Simulation summary

Task: estimate the r²SCAN+rVV10 with HSE06 band edges result for Pnma YF3(101) on R-3m KLuS2(0001).
Answer: valence offset (film less substrate) -7.47 eV and conduction offset (film less substrate) -0.439 eV

Q: What does r2SCAN give for La₂Lu₃YMoSb₂ (#38)?
A: The bulk modulus is 61 GPa.

Task: estimate the r2SCAN result for zinc-blende GaN.
Answer: energy above hull 7 meV/atom, cohesive energy 4.46 eV/atom and density 6.11 g/cm³
As measured, it has a density of 6.095 g/cm³ (zincblende). As measured, GaN (wurtzite, P63mc) has a cohesive energy of 4.64 eV per atom.

Task: estimate the r2SCAN result for NbVRu (#129).
Answer: elastic constant (C11) 374 GPa, elastic constant (C12) 132 GPa, elastic constant (C13) 180 GPa, elastic constant (C33) 296 GPa, elastic constant (C44) 43.2 GPa and elastic constant (C66) 32.7 GPa

Task: estimate the r²SCAN+U result for K2MnU3O11 (R-3c).
Answer: sizes of spin moments (with spin-orbit coupling, Mn) 4.28 μB and net spin moment (with spin-orbit coupling) 4.99 μB per formula unit

Q: What does r2SCAN give for LaPt₃AuB (#191)?
A: The electrons per atom (filled shells, Au 5d) is 9.6, the band centre from the Fermi level (filled shells, Au 5d) is -4.76 eV, the electrons per atom (filled shells, B 2p) is 2.5 and the band centre from the Fermi level (filled shells, B 2p) is -5.41 eV.

Q: What does r2SCAN give for a (0001)-oriented surface of MnWN₂ (#194)?
A: The work function is 3.32 eV.

Q: What does evGW@r²SCAN give for InSbSSe₂ (#156)?
A: The calculated band gap is 0.92 eV.

Task: estimate the r2SCAN result for Cd2HgZnTe4 (P3m1).
Answer: formation energy -0.46 eV/atom

Q: What does LAK give for CrSn2O6 (P42/mnm)?
A: The onset of strong absorption (10 per μm) is 1.418 eV, the reflectance at 589 nm is 9.880 %, the refractive index at 589 nm is 1.850, the extinction coefficient at 589 nm is 0.299, the refractive index at 193 nm is 1.805 and the extinction coefficient at 193 nm is 1.086.

Q: What does r2SCAN give for Y₅Rh₂Zn (#140)?
A: The net magnetic moment is 0.04 μB/atom.

Q: What does PBEsol give for Fe₄Ni₅ (#87) (remark: doubtful: the cell is unstable against strain in DFT)?
A: The elastic constant C11 is 119.1 GPa, the elastic constant C12 is 307.2 GPa, the elastic constant C13 is 195.6 GPa, the elastic constant C33 is 241.8 GPa and the elastic constant C44 is 117.0 GPa.

Q: What does r2SCAN give for Zr₂Ge (#189)?
A: The volume is 20.4 Å³/atom.

Task: estimate the r2SCAN result for CrPd₄Au₂ (#1).
Answer: states at Fermi level with spin-orbit coupling 0.90 per eV per atom

Q: What does r2SCAN give for CaLa₂Ga (#63)?
A: The field gradient Vzz (Ca) is 2.00 ×10²¹ V/m², the field gradient's asymmetry (Ca) is 0.08, the quadrupole coupling size (Ca) is 1.97 MHz, the highest NQR line (Ca) is 0.422 MHz, the field gradient Vzz (La) is 6.24 ×10²¹ V/m² and the field gradient's asymmetry (La) is 0.28.

Q: What does r2SCAN give for Rb₄RuO₄ (#12) (remark: without LO-TO splitting)?
A: The highest zone-center phonon frequency is 691 cm-1.

Task: estimate the r2SCAN result for Ti₂RhPd (#123).
Answer: Neel temperature 143 K, mean field temperature 257 K, Curie Weiss temperature 168 K, magnon bandwidth 497 meV and fastest magnon speed 23 km/s

Q: What does HSE06 give for a (1 0 0)-oriented surface of Sc₅AsSe₅ (#12) (17.1 Å thick film)?
A: The calculated band gap is 0.00 eV.

Q: What does r²SCAN+rVV10 give for an Im3̄m K (100)/Fm3̄m HfB₁₂ (100) stack?
A: The work of separation is 1.14 J/m², the shortest distance across is 2.91 Å and the contact potential is -2.53 eV.

Q: What does r²SCAN+rVV10 give for La₂CoC (#71)?
A: The plasma frequency is 3.08 eV, the rms Fermi velocity is 3.33 ×10⁵ m/s, the resistivity times mean free path is 19.2 ×10⁻¹⁶ Ω m², the lowest plasma frequency is 0.87 eV, the highest plasma frequency is 4.53 eV and the resistivity times mean free path along best axis is 9.73 ×10⁻¹⁶ Ω m².

Task: estimate the r²SCAN+rVV10 result for GaPoBr (#58).
Answer: electron mass within layers 0.16 m_e, electron density of states mass 0.22 m_e, effective density of conduction states at 300 K 2.6e+18 per cm³, distance to the next conduction band 0.34 eV, hole mass 0.38 m_e and hole mass within layers 0.27 m_e

Task: estimate the r2SCAN result for Mn₂FeGa (#44).
Answer: shear modulus 70 GPa

Task: estimate the r2SCAN result for RaNiH₆ (#166).
Answer: field gradient Vzz (Ra) 9.10 ×10²¹ V/m², field gradient's asymmetry (Ra) 0.00, field gradient Vzz (Ni) -1.78 ×10²¹ V/m², field gradient's asymmetry (Ni) 0.00, quadrupole coupling size (Ni) 6.96 MHz and highest NQR line (Ni) 3.48 MHz

Q: What does PBEsol give for LaCuGa₂Al (#44)?
A: The lowest optical phonon at the zone centre (negative if imaginary) is 86.62 cm⁻¹, the electron-phonon coupling constant λ is 0.283 and the electrons' mean free path at 300 K is 12.88 nm.